Computed values

1. Nb2Fe [I4/mmm], (116) surface: r2SCAN work function 3.8 eV
2. (0001)-oriented SrLaGa₄ surface [P6/mmm], top layer Sr, then 2 Ga: r2SCAN work function 3.2 eV
3. (0001)-oriented Ni₂Fe₃Sn(PO₄)₆ surface [R3], top layer Fe (out of FeO₃), then Ni, 3 O (out of FeO₃) and 3 O: r2SCAN work function 5.7 eV
4. (001)-oriented MnFeAl₂ surface [I4/mmm], top layer MnFe, then 2 Al: r2SCAN work function 4.1 eV
5. (0001)-oriented Ni3Sn-type ZrNi₃ surface, no spin: r2SCAN work function 4.6 eV
6. (110)-oriented Mg₂TiRh₅B₂ surface [P4/mbm], top layer half a layer of Rh, then B: r2SCAN work function 4.3 eV
7. (100)-oriented V₃PN surface [Cmcm], top layer V₃PN, then V₃PN: r2SCAN work function 3.9 eV
8. (001)-oriented NiCu₂Zn₅ surface [I4/mmm], top layer half a layer of Zn, then 2 Cu: r2SCAN work function 4.0 eV
9. TaCrP [Pnma], (100) surface, ending in P over Cr: r2SCAN work function 4.6 eV
10. (101)-oriented Sc₃CoAs₂ surface [Pnma], no spin: r2SCAN work function 3.0 eV
11. (001)-oriented Mg₂YAu surface [Cmcm], 12.0 Å film: BEEF-vdW work function 3.4 eV
12. (100)-oriented TiPt₅ surface [Cmmm], 7.7 Å film: r²SCAN+SOC work function 5.1 eV